1. TiHfPtO6 (P312): r2SCAN+U net magnetization 0.00 Bohr magnetons per atom
2. Sr3Nb/a-ZrO2 stack: DFT-r2SCAN (remark: a learned potential made the glass) vacuum WF of the gate electrode with the dielectric removed 2.741 eV
3. InZnAgSe3 (Cm): r2SCAN+rVV10 energy spacing of the two uppermost valence bands 0.37 eV
4. CrTi4CN4 (R-3m), neutral antisite titanium on the chromium sublattice, 40-atom simulation cell: DFT-PBEsol DOS within ~0.4 eV of EF 0.405 states/eV per atom, spin polarisation of the electronic states near the Fermi level -0.23 %, net spin magnetic moment per cell 4.582 μB, maximum local spin moment 1.698 μB
5. La4S2TeSeH4 (C2/m), +2.4% biaxial strain in the (001) plane, other dimensions held: DFT-HSE06 calculated band gap 2.81 eV
6. Mg3V2O8 (R-3m), O vacancy, site 18h at 0.15 0.85 0.58: DFT-HSE06 (remark: further charges may be stable) (+/0) charge transition level above the VBM 3.74 eV, donor ionization energy (+/0) 1.23 eV
7. C16H6Cl2N4 (P21/c): r2SCAN+rVV10 effective mass of electrons at an angle of 7° to the crystallographic c axis 1.9 m₀, electron eff. mass (7° off the (100) normal) 6.0 m₀, electron effective mass along the b axis 14 m₀
8. AlPdZr4 (I422): DFT-r2SCAN interband contribution to ε2 at 0.5 eV 128, interband contribution to ε2 at 0.75 eV 74, interband contribution to ε2 at 1 eV 48, interband contribution to ε2 at 1.25 eV 40, interband contribution to ε2 at 1.5 eV 31, interband contribution to ε2 at 2 eV 18
9. LaScO2S (P4mm): DFT-r2SCAN energy spacing of the two uppermost valence bands 0.00 eV
10. C4H12Cl2FeO4 (P21/c): r2SCAN+rVV10 stiffness matrix element C11 44.0 GPa, stiffness matrix element C12 14.9 GPa, stiffness matrix element C13 6.4 GPa, stiffness matrix element C22 44.3 GPa, stiffness matrix element C23 16.4 GPa, stiffness matrix element C33 23.1 GPa
11. Sb2Te3/InSe heterobilayer: r2SCAN+rVV10 with HSE06 band edges electron barrier from InSe into Sb2Te3 -0.462 eV
12. CoFe7 (P2/m): DFT-r2SCAN d(log moment)/d(log volume) 0.54
13. ordered Ta1.5Nb1.5Sb (Pmm2): DFT-r2SCAN spectral reflectance R(λ) at 450 nm 57 %, spectral reflectance R(λ) at 550 nm 55 %, spectral reflectance R(λ) at 633 nm 54 %, spectral reflectance R(λ) at 650 nm 55 %
14. ordered Hf0.5Zr0.5NbSi (I4mm): DFT-r2SCAN ΔHf -0.77 eV/atom
15. GdOF (R-3m), at 300 K: DFT-r2SCAN phononic part of the thermal conductivity for heat flow along the crystallographic a axis 7.8 W/(m·K), lattice thermal conductivity along [010] 7.8 W/(m·K), lattice thermal conductivity along [001] 4.9 W/(m·K)
16. niobium dioxide (C2/m), hole carriers: r2SCAN+SOC (remark: The undoped crystal's own electrons and holes change the coefficient by 10 μV/K or more up to 10²¹ per cm³ at 300 K, up to 10²¹ at 600 K and up to 10²¹ at 900 K, and the second set's often at heavier doping and lower temperature too. Those values, of which some even have their sign reversed, hang on the overlap, and on giving electrons and holes the same relaxation time. r2SCAN can close a real gap. HSE06 gives these bands a gap of 0.33 eV) Seebeck coefficient α for a doping density of 1e+18/cm³ at 900 K -45 μV/K, Seebeck coefficient α for a doping density of 1e+19/cm³ at 900 K -45 μV/K, Seebeck coefficient α for a doping density of 1e+20/cm³ at 900 K -41 μV/K, Seebeck coefficient α for a doping density of 1e+21/cm³ at 900 K 0 μV/K
17. Pb5Zr3Ti2O15 (R3m): r2SCAN+SOC valence-band spin splitting Δv 9 meV, valence-band spin-splitting coefficient α 0.35 eV Å, CB spin splitting 9 meV, conduction-band spin-splitting constant α 0.23 eV Å
18. Pr4V5Si4O22 (P-1): r2SCAN+U mean atoms-in-molecules (AIM) basin volume for Pr 16.6 Å^3, mean atoms-in-molecules (AIM) basin volume for V 7.6 Å^3, mean atoms-in-molecules (AIM) basin volume for Si 2.7 Å^3, mean atoms-in-molecules (AIM) basin volume for O 13.5 Å^3
19. InPd2Zn (Fm-3m): PET-OMat-S (machine-learned potential) ΔHf -0.51 eV/atom
20. Ta2Ba4O9 (P63/m): DFT-HSE06 high-frequency relative permittivity 3.47, n 1.86, birefringence δ 0.103, sub-gap reflectivity R 0.091, electronic part of the polarisability (αel) 28.7 Å³ per formula unit
21. ScTlCl4 (P2/c): r2SCAN+rVV10 ρ_calc 3.72 g/cc
22. ZrInTlCl6 (P-31c): r2SCAN+rVV10 Zr–Cl nearest-neighbor distance 2.48 angstrom, In–Cl nearest-neighbor distance 3.12 angstrom, Tl–Cl nearest-neighbor distance 3.16 angstrom
23. HfCeSr2O6 (P21/c): DFT-r2SCAN average QTAIM charge of Sr 1.61 e, average QTAIM charge of Ce 2.33 e, average QTAIM charge of Hf 2.68 e, average QTAIM charge of O -1.37 e
24. SnIn4Mg3 (C2/m), Sn-119 Mossbauer data: DFT-r2SCAN Sn IS vs. CaSnO3 or SnO2 2.46 mm/s, Sn quadrupole splitting 0.77 mm/s, electric field gradient Vzz at Sn -9.23 ×10²¹ V/m², asymmetry parameter of the electric field gradient at Sn 0.07